Computed values

crystal; symmetry; functional; remark; magnetic moment [μB/formula unit]
Li3FeMoO5; P-1; r²SCAN; -; 4.0
VMoSe4; P-6m2; rVV10; -; 0.94
Mn3PtN antiperovskite; -; r²SCAN; -; 0.00
NbTaCo3Ir; R3m; BLYP; another spin order may be lower; 1.93
CaNiSi3; I4mm; r²SCAN; -; 0.00
RbMnTe2; I-4m2; r²SCAN; -; 4.0
Li4V(BO3)2; Pnnm; r2SCAN+U; -; 0.00
BaH2 (barium hydride); P4/nmm; r2SCAN+rVV10; -; 0.00
Fr2ZnO2; I4/mmm; r2SCAN+rVV10; -; 0.00
Sr2GaTaO6; I4/m; HSE; -; 0.00
PtZn4Co4; Cm; r²SCAN; another spin order may be lower; 6.22
C6H18O6P3RuS6; C2/c; r2SCAN+rVV10; -; 1.00
BaSb2Cr2O8; R-3; r²SCAN; another spin order may be lower; 5.99
BiSb3O6; R-3m; r2SCAN+rVV10; -; 0.00
Na3MoF6; P21/c; r²SCAN; the magnetic order is undecided; 3.0
Ho2MgSe4 spinel; -; r2SCAN+rVV10; 4f moments left out; 0.00